First-principles data

TiCoPt2 [I4/mmm] / r2SCAN / absorptive part of the interband relative permittivity at 3 eV: 27 / absorptive part of the interband relative permittivity at 5 eV: 8.4